InSb2AlN4 in P-4m2 | MACE-MPA-0 (machine-learned potential) | cell volume V 129.7 Å³ | number of formula units Z 1
ScVNi3N5 in Amm2 | DFT-PBEsol | cell volume V 273.9 Å³ | number of formula units Z 2 | volume per atom 13.69 Å³
Ga27As25N2 in P1 | DFT-r2SCAN | cell volume V 1171 Å³ | number of formula units Z 1
wolframite-type InVO4 in P2/c | DFT-r2SCAN | cell volume V 131.6 Å³ | number of formula units Z 2
HgCd3S2Se2 in P3m1 | DFT-r2SCAN | cell volume V (8 atoms) 218.7 Å³
K2WO2F4 in C2/m | DFT-HSE06 | cell volume V (18 atoms) 285.4 Å³
Rh2Cu2Zn in R-3m | PET-OMat-S (machine-learned potential) | cell volume V (hexagonal axes, 15 atoms) 199.7 Å³
Li8In in I4/mmm | DFT-r2SCAN | cell volume V 349.4 Å³ | number of atoms in the cell 18
Fe3IrCd in P-1 | DFT-r2SCAN | cell volume V (30 atoms) 437.4 Å³
MoW3Au8 in Imm2 | EAM (force field) | cell volume V 421.7 Å³ | number of formula units Z 2
Hf3MoC3N in Amm2 | DFT-PBEsol | cell volume V 183.1 Å³ | number of formula units Z 2
In2Al3P5 in Imm2 | GFN1-xTB (tight binding) | cell volume V 464.7 Å³ | number of formula units Z 2 | volume per atom 23.23 Å³
Fr2CeI4Br2 in I4/mmm | r2SCAN+rVV10 | cell volume V (18 atoms) 788.8 Å³ | volume per atom 43.82 Å³
CdMg3S3Te in P3m1 | PET-MAD-S 1.6+D3(BJ) (machine-learned potential) | cell volume V 202.8 Å³ | number of atoms in the cell 8 | volume per atom 25.35 Å³
Ta2Pt in I4/mcm | DFT-r2SCAN | cell volume V 211.3 Å³ | number of atoms in the cell 12 | volume per atom 17.61 Å³
Pd4AuSn in C2 | MS-B86bl | cell volume V (Z = 2) 190.9 Å³
Mn3CP in Cmcm | DFT-r2SCAN | cell volume V (Z = 4) 215.0 Å³
VTiO4 in Cmmm | DFT-PBE | cell volume V (Z = 2) 124.6 Å³
ZnSnSb2 in I-42d | HISS | cell volume V (Z = 4) 497.8 Å³ | volume per atom 31.11 Å³
Co3Pd2Si10 in C2/m | DFT-PBEsol | cell volume V 410.7 Å³ | number of atoms in the cell 30 | volume per atom 13.69 Å³
NiAg in Pm-3m | DFT-PBEsol | cell volume V (Z = 1) 26.89 Å³
Sr2CuO2Se in P4/mmm | SevenNet-0 (machine-learned potential) | cell volume V (6 atoms) 109.7 Å³ | volume per atom 18.28 Å³
Ta2Nb3Pt in Cmmm | DFT-r2SCAN | cell volume V (Z = 2) 209.2 Å³ | volume per atom 17.43 Å³
alpha-silver gallate | DFT (LDA) | cell volume V (hexagonal axes, 12 atoms) 140.4 Å³ | volume per atom 11.70 Å³
Li6OTe2 in P-3m1 | DFT-PBEsol | cell volume V 144.4 Å³ | number of atoms in the cell 9
MnZrSnSe3 in Cmcm | r2SCAN+rVV10 | cell volume V (Z = 4) 541.7 Å³
TiHf2NbO8 in C222 | MACE-MPA-0 (machine-learned potential) | cell volume V (Z = 2) 323.7 Å³
Sc6Ru3Rh2 in Immm | DFT-PBEsol | cell volume V 380.0 Å³ | number of formula units Z 2
TiVGe2 in Pmm2 | DFT-PBEsol | cell volume V (4 atoms) 59.30 Å³
Be3HgS2Se2 in Fmm2 | PET-MAD-S 1.6 (machine-learned potential) | cell volume V (32 atoms) 583.6 Å³ | volume per atom 18.24 Å³
AuAl3 in P6_3/mmc | DFT-PBEsol | cell volume V 140.8 Å³ | number of formula units Z 2
TiMo3S2Se6 in P3m1 | r2SCAN+rVV10 | cell volume V 244.4 Å³ | number of formula units Z 1